Calculated properties

* PtAgZn2 [Fm-3m, cubic]: HSE06 computed band gap 0.0 eV
* amorphous Si0.89Ca0.11O1.22N0.45: r2SCAN+rVV10 (remark: a learned potential made the glass; this method failed its lab check; its conductivities tend to be low) κAF at 300 K 0.952 W m⁻¹ K⁻¹, thermal diffusivity α at 300 K 0.517 mm²/s
* Ba2CaTe3 [Fddd]: r2SCAN+rVV10 average Bader volume of Ba 29.1 Å3, average Bader volume of Ca 15.8 Å3, average Bader volume of Te 53.9 Å3
* NaCu2H2Se2O10 [C2/m, monoclinic]: PBEsol+DMFT highest long-lived on-site d-electron moment in the paramagnetic (PM) phase 0.466 Bohr magnetons, largest instantaneous d-electron local moment 0.898 Bohr magnetons
* TiNbAl6 [Cmme, orthorhombic], at 8 GPa: PBEsol volume 15 A^3/atom
* NiPd11Tl4H3 [P4mm, tetragonal]: r²SCAN ρ 12.71 g/cm^3, energy relative to competing phases 38 meV per atom, crystal binding energy relative to isolated atoms 3.65 eV/atom, total DOS at the Fermi energy 0.25 per eV per atom
* Ca2Pd4InSi3 [P-4m2, tetragonal]: r²SCAN Ca 3d contribution to N(EF) in states per eV per Ca atom 0.42, Pd 4d contribution to N(EF) in states per eV per Pd atom 0.26, In 5s contribution to N(EF) in states per eV per In atom 0.053, In 5p contribution to N(EF) in states per eV per In atom 0.49, Si 3p contribution to N(EF) in states per eV per Si atom 0.55
* CeInSn2Br8 [P2/m, monoclinic]: HSE06 computed minimum direct band gap 2.95 eV
* TlDy2CuS4 [Cmcm, orthorhombic]: HSE06 (remark: 4f levels left out) computed minimum direct band gap 2.14 eV, computed band gap with SOC 1.68 eV, computed minimum vertical band gap in the presence of SOC 2.12 eV
* Sr3Co4Sn4 [I-43m, cubic]: r2SCAN + spin-orbit coupling m_orb(Co) for M ∥ [111] 0.090 Bohr magnetons, m_orb(Co) for M ∥ [1 −1 0] 0.089 Bohr magnetons
* C6H8N2O6 [C2/c, monoclinic]: r2SCAN+rVV10 mean net atomic charge of C from Bader analysis 0.98 e, mean net atomic charge of H from Bader analysis 0.52 e, mean net atomic charge of O from Bader analysis -1.24 e, mean net atomic charge of N from Bader analysis -1.28 e
* TbNiB4 [I4/mmm, tetragonal], (111) surface: r²SCAN (remark: on (111), S next to Tb, H to Ni and Tb) ΔE‡_diss(H2S*, r²SCAN) 0.05 eV, dissociative chemisorption energy of H2S with fragments on neighbouring sites at the r²SCAN level -1.15 eV, H2S dissociation TS energy (r2SCAN) -0.692 eV
* Cd7HgSeTe7 [R3m, rhombohedral]: SevenNet-0 (machine-learned potential) compression modulus 35 GPa
* Al2PuAmO6 [Cm]: r²SCAN (remark: One compound that might be among its lowest competing phases, Pu9AmO20 (structure by analogy, space group P-1, with 30 atoms in its primitive cell), went uncalculated, so the energy above the hull may be too low) hull distance 6 meV per atom
* Cu2MgSiS4 [Pmn2_1, orthorhombic], (110) surface, terminated by MgS over CuS, from the bulk band edges: HSE06 E_vac − E_CBM 2.7 eV
* Co5Pt4 [I4/mmm, tetragonal]: r²SCAN imaginary part of the interband dielectric function at 3 eV 14, imaginary part of the interband dielectric function at 5 eV 5.9
* Mg6RhSn2 [P-62m, hexagonal]: r²SCAN EFG Vzz (Rh) 2.16 ×10²¹ V/m², EFG asymmetry (Rh) 0.00, EFG Vzz (Sn) 21.9 ×10²¹ V/m², EFG asymmetry (Sn) 0.00
* GeZr2O6 [Cm, monoclinic]: BEEF-vdW formation enthalpy -2.7 eV/atom
* InGa2Al2P5 [Cm, monoclinic], neutral Ga monovacancy (site 1 of 2), 30-atom supercell, elemental reference states: LDA (remark: doubtful: it includes the strain energy of another functional's geometry) energy of formation 4.7 eV
* CuPtAsS2 [Cmc2_1, orthorhombic]: r2SCAN + spin-orbit coupling (remark: The undoped crystal's own electrons and holes change the coefficient by 10 μV/K or more up to 10²⁰ per cm³ at 300 K, up to 10²⁰ at 600 K and up to 10²¹ at 900 K, and the second set's often at heavier doping and lower temperature too. Those values, of which some even have their sign reversed, hang on the overlap, and on giving electrons and holes the same relaxation time. r2SCAN can close a real gap. HSE06 gives these bands a gap of 0.43 eV) intrinsic c-axis conductivity normalised by the relaxation time τ at 300 K 4.8 ×10¹⁸ per Ω m s, intrinsic c-axis conductivity normalised by the relaxation time τ at 600 K 6.4 ×10¹⁸ per Ω m s, intrinsic c-axis conductivity normalised by the relaxation time τ at 900 K 9.1 ×10¹⁸ per Ω m s
* TaMnNi [Imma, orthorhombic]: r²SCAN volume 13 A^3/atom
* BaYSe2H [P4/mmm, tetragonal], at the lattice parameters of BaYSe2F: LDA computed minimum direct band gap 1.726 eV
* Cs2Pd3Se4 [Fmmm, orthorhombic]: r2SCAN + spin-orbit coupling (remark: The undoped crystal's own electrons and holes change the coefficient by 10 μV/K or more up to 10¹⁸ per cm³ at 900 K, and the second set's often at heavier doping and lower temperature too. Those values hang on the gap, and on giving electrons and holes the same relaxation time. r2SCAN usually makes a gap too narrow. HSE06 gives these bands a gap of 1.80 eV) intrinsic carrier conc. (T = 600 K) 4.1e+15 per cm³, intrinsic carrier conc. (T = 900 K) 4e+17 per cm³
* TlAsSe2 [R3m, rhombohedral]: r²SCAN formation enthalpy -0.2 eV/atom